orthorhombic MoHf2 (Cmcm) | MACE-MPA-0 (machine-learned potential) | cell volume V (12 atoms) 238.1 Å³ | volume per atom 19.84 Å³
trigonal Cu2CaBaAs2 (P-3m1) | PET-OMAD-S (machine-learned potential) | conventional cell volume 130.0 Å³ | number of formula units Z 1 | volume per atom 21.67 Å³
tetragonal TiLi2K4Ge4O13 (P4nc) | DFT (r2SCAN) | volume of the unit cell (48 atoms) 693.6 Å³
Fe5GeSi4 (R-3m) | DFT (r2SCAN) | conventional cell volume (hexagonal axes) 313.5 Å³ | number of formula units Z 3
Ba6IrPd2Au (R3) | DFT (r2SCAN) | conventional cell volume (hexagonal axes, Z = 3) 1202 Å³
trigonal Sc2Se (P-3m1) | revTPSS | unit-cell volume 67.43 Å³ | number of formula units Z 1
monoclinic PtPdTi10 (C2/m) | EAM (force field) | volume of the conventional unit cell (24 atoms) 418.3 Å³
cubic Ba2AlNbO6 (barium aluminum niobate) (Fm-3m) | r2SCAN+D3(BJ)-ATM | unit cell volume (40 atoms) 504.1 Å³
orthorhombic Cu2ZnSnS4 (copper zinc tin sulphide) (Pmn2_1) | DFT-PBEsol | unit cell volume (16 atoms) 310.9 Å³
rhombohedral TaS (tantalum monosulfide) (R-3m) | hybrid DFT (HSE06) | cell volume V (hexagonal axes, 6 atoms) 92.45 Å³
orthorhombic CdTa3N (Cmcm) | DFT (r2SCAN) | unit cell volume 312.4 Å³ | number of atoms in the cell 20
monoclinic Al2Cs2Sb2S (C2/m) | PET-OMAD-S (machine-learned potential) | volume of the conventional unit cell 459.5 Å³ | number of formula units Z 2
Pt3AuZn4 (P4/mmm) | DFT (r2SCAN) | unit-cell volume 116.3 Å³ | number of atoms in the cell 8
hexagonal Al3Ga2CuY3 (P-62m) | DFT (r2SCAN) | conventional cell volume 177.7 Å³ | number of atoms in the cell 9
tetragonal NbTaHf2C4 (P4/mmm) | DFT (r2SCAN) | unit-cell volume 94.15 Å³ | number of formula units Z 1
triclinic Cu31NdCa16O64 (P-1) | r2SCAN+U | unit cell volume 1243 Å³ | number of atoms in the cell 112
monoclinic PdCo3GeSi3 (Pm) | revPBE | unit cell volume (8 atoms) 105.3 Å³
orthorhombic BiAuF4 (Cmmm) | RPBE (remark: doubtful: it relaxed to a cell whose proportions differ from the given one's by over 8%) | unit cell volume (12 atoms) 242.4 Å³ | volume per atom 20.20 Å³
triclinic PbO3H3 (P1) | DFT (r2SCAN) | unit cell volume 145.0 Å³ | number of atoms in the cell 14
ZnTh(BO3)2 (P-4n2) | DFT (r2SCAN) | volume of the unit cell (20 atoms) 250.6 Å³
orthorhombic Ni3CuO6 (Cmmm) | DFT (r2SCAN) | cell volume V (Z = 2) 181.8 Å³
AgZn3 (P63/mmc) | DFT (r2SCAN) | conventional cell volume (8 atoms) 118.4 Å³
RuBe2Ga (Fm-3m) | DFT (r2SCAN) | volume of the unit cell 173.4 Å³ | number of formula units Z 4
tetragonal Hf2SrCa2O7 (I4/mmm) | r2SCAN+D3(BJ) | volume of the unit cell (Z = 2) 334.7 Å³
tetragonal MoGe (P4/nmm) | rSCAN | cell volume V (4 atoms) 60.22 Å³ | volume per atom 15.05 Å³
Hf5CN4 (I4/m) | PET-OMAD-S (machine-learned potential) | unit cell volume (20 atoms) 230.8 Å³
Lu2TeS (R-3m) | SevenNet-l3i5 (machine-learned potential) | volume of the unit cell (hexagonal axes) 283.2 Å³ | number of formula units Z 3
Pt5Cd3 (I4/mmm) | DFT (r2SCAN) | unit-cell volume 529.3 Å³ | number of atoms in the cell 32
trigonal Al2BeC2 (P-3m1) | DFT-PBEsol | cell volume V 49.10 Å³ | number of atoms in the cell 5
triclinic AlCd2HgCuTe5 (P1) | r2SCAN+rVV10 | conventional cell volume (Z = 1) 313.4 Å³
orthorhombic Zn4HfSc (Pmmm) | DFT (r2SCAN) | cell volume V 100.4 Å³ | number of formula units Z 1
trigonal MgCdSSe (P3m1) | PET-OMat-S (machine-learned potential) | conventional cell volume 105.6 Å³ | number of formula units Z 1